DFT results

compound; symmetry; case; method; remark; result
CdZnSe2; P3m1; -; r2SCAN+rVV10; -; "hole mass (in the ab plane) 0.82 m_e; hole mass (along c) 1.7 m_e"
orthorhombic GaAlO3; Pna21; -; r²SCAN; without LO-TO splitting; highest zone-center phonon 839 cm-1
orthorhombic MnWO3F2; Cmcm; -; r2SCAN+U shifted to the HSE06 gap; -; "refractive index at long wavelengths 1.89; electronic permittivity 3.59; refractive index at 589 nm 1.94; birefringence at long wavelengths 0.086; birefringence at 589 nm 0.097; Abbe number 26"
orthorhombic Mg2NiIrGe2; Ibam; -; r²SCAN; -; "electrons per atom (filled shells, Ni 3d) 8.9; band centre from the Fermi level (filled shells, Ni 3d) -2.23 eV; electrons per atom (filled shells, Ir 5d) 8.2; band centre from the Fermi level (filled shells, Ir 5d) -3.56 eV; electrons per atom (filled shells, Ge 4s) 1.6; band centre from the Fermi level (filled shells, Ge 4s) -9.36 eV"
tetragonal La2Ag2O2TeS; P4mm; -; r²SCAN; -; "strongest infrared line 284 cm-1; strongest infrared line's intensity 2723 km/mol; total infrared intensity 5825 km/mol; highest polar longitudinal frequency 518 cm-1"
BaCa5Au6; P2/m; -; r²SCAN; -; "width of hyperbolic range 0.00 eV; mean interband ε2 from 800 to 2500 nm 17"
monoclinic Hf2W3Si4; P21/c; -; r²SCAN; -; "field gradient Vzz (Hf) -3.03 ×10²¹ V/m²; field gradient's asymmetry (Hf) 0.48; quadrupole coupling size (Hf) 247 MHz; highest NQR line (Hf) 51.6 MHz"
trigonal NbGaF6; P312; +0.8% biaxial strain in the (0001) plane; PBEsol; doubtful; "lattice constant a 5.662 Å; lattice constant c 5.410 Å"